DFT results

With GGA-PBEsol, we obtain for the (001) face of MoIr$_{2}$ intermetallic (#141) (t$_{film}$ = 11.5 Å) a surface energy of 3.7 J/m2.

With r²SCAN, we obtain for CaGa (Cmcm) a volume of 26 Å³/atom.

Calculations on Sc5NiZn4 (P4/mmm) with r²SCAN yield an interband ε2 (0.5 eV) of 18, an interband ε2 (0.75 eV) of 16, an interband ε2 (1 eV) of 14, an interband ε2 (1.25 eV) of 11, an interband ε2 (1.5 eV) of 14 and an interband ε2 (2 eV) of 13.

Calculations on As1 Fe1 Se1 (#14) with HSE06 yield a calculated smallest direct gap of 1.430 eV and a hole mass (harmonic mean over directions) of 0.820 m_e. Experiment gives As1 Fe1 Se1 (P21/c) a band gap of 0.6 eV (arsenopyrite type, ceramic, thermal gap, from data at 600-900 K, resistivity versus temperature).

Calculations on MgCo2(PO4)2F2 (P-1) with r²SCAN+U yield a net magnetic moment of 0.0 μB/atom.

With r²SCAN, we obtain for NASICON-type KSn$_{2}$(PO$_{4}$)$_{3}$ (remark: without LO-TO splitting) a highest zone-center phonon frequency of 1206 cm-1.

With r²SCAN, we obtain for Ba4Al5 (P63/mmc) a rms displacement along one axis at 0 K (Ba) of 0.044 Å and a rms displacement along one axis at 0 K (Al) of 0.060 Å.

With r²SCAN, we obtain for Y$_{2}$Cu$_{3}$Ga$_{6}$ intermetallic (#189) a field gradient Vzz (Y) of -1.56 ×10²¹ V/m², a field gradient's asymmetry (Y) of 0.00, a field gradient Vzz (Cu) of -1.01 ×10²¹ V/m², a field gradient's asymmetry (Cu) of 0.18, a quadrupole coupling size (Cu) of 5.38 MHz and a highest NQR line (Cu) of 2.70 MHz.

With r²SCAN, we obtain for Cr$_{4}$Fe intermetallic (#12) a states at the Fermi level per eV per atom of its element (Cr 3d) of 0.033 and a states at the Fermi level per eV per atom of its element (Fe 3d) of 0.18.

With r²SCAN, we obtain for Ba2HfZrO6 (Fm-3m) (-3% biaxial strain in the (001) plane) a lowest optical phonon at the zone centre (negative if imaginary) of -108.8 cm⁻¹.

Calculations on the (010) surface of CdZn2Te3 (Cc) (ending in CdZnTe over Te) with r²SCAN+rVV10 yield a surface energy of 0.4 J/m2.

Calculations on the (110) face of HfFe$_{4}$Al$_{8}$ intermetallic (#139) (outermost layer half a layer of Fe, subsurface 2 Al) with r²SCAN yield a surface energy of 2.1 J/m2.

With r²SCAN, we obtain for vanadium nickel antimonide (V$_{2}$Ni$_{9}$Sb) (#123) a field gradient Vzz (V) of 0.58 ×10²¹ V/m², a field gradient's asymmetry (V) of 0.00, a quadrupole coupling size (V) of 0.725 MHz, a highest NQR line (V) of 0.155 MHz, a field gradient Vzz (Sb) of 4.28 ×10²¹ V/m² and a field gradient's asymmetry (Sb) of 0.00.

With GGA-PBEsol, we obtain for Al1 B3 Ga2 N2 P4 (#8) (under biaxial strain of -0.75% in the (001) plane) a lowest optical phonon at the zone centre (negative if imaginary) of 73.05 cm⁻¹.

Calculations on Fe2 Ni1 O6 Si1 (#67) with r²SCAN+U yield a largest atomic moment of 3.95 μB, a magnetisation of 0.00 T and a lead of parallel spins over the best other order of -124 meV per magnetic atom.

With r²SCAN, we obtain for Rh1 Ru3 Sb9 Te3 (#146) a density of 7.71 g/cm³, an energy above competing phases of 5 meV/atom and a cohesive energy of 3.72 eV/atom.